Computed values

r2SCAN run on TaNb3B2C2 [Cm] finished: average distance from B to its 2 nearest neighbors = 1.844 Å, average distance from C to its 2 nearest neighbors = 1.844 Å